{"formula": "TaWNb2", "sg": "Fm-3m", "xc": "PBEsol", "conventional cell volume (16 atoms) [Å³]": 271.4, "volume per atom [Å³]": 16.96}